Simulation summary

crystal  symmetry  functional  volume-normalized absorption cross section of a small nanosphere in water (400–700 nm) [μm²/μm³]  volume-normalized absorption cross section of a small nanosphere in water (700–1350 nm) [μm²/μm³]
CaAu$_4$Al$_8$Si  I4/mmm  DFT-r2SCAN  17  6.9